Computed values

Ru₂I₃Br₃ (space group Pm, No. 6) by r²SCAN+rVV10 -> unit cell volume (8 atoms) 238.5 Å³
iron sesquioxide (space group I4̄m2, No. 119) by DFT (PBE) -> unit cell volume (Z = 2) 138.7 Å³
Al₃CuTa₂ (space group R3̄m, No. 166) by DFT (PBEsol) -> unit cell volume (hexagonal axes, 18 atoms) 264.9 Å³
Nb₄V (space group R3̄m, No. 166) by DFT (r2SCAN) -> unit cell volume (hexagonal axes, Z = 3) 256.9 Å³